First-principles data

According to HSE06+D3, BaFe12O19 (space group P6_3/mmc) (remark: D3 may have made this false) has a cell volume V of 684.8 Å³ and a number of formula units Z of 2.
At the MACE-MPA-0 (machine-learned potential) level, Cu2In2SnSb (space group P-4m2) shows a unit cell volume (Z = 1) of 137.4 Å³.
At the rMS-RPBEl level, WHfMoO6 (space group P312) shows a unit cell volume (Z = 1) of 104.4 Å³ and a volume per atom of 11.60 Å³.
At the SCAN level, Y2TaNbSi2 (space group P-4m2) shows a unit cell volume of 123.8 Å³, a number of atoms in the cell of 6 and a volume per atom of 20.64 Å³.